First-principles data

Within r²SCAN+rVV10, TlLaTeS in R3̄m is found to have a volume of the unit cell (hexagonal axes) of 796.3 Å³ and a number of atoms in the cell of 24.